DFT results

Calculations on YCu8Ga7O16 (C2/m) with PBEsol yield a cell volume of 727.7 Å³, a number of atoms in the cell of 64 and a volume per atom of 11.37 Å³.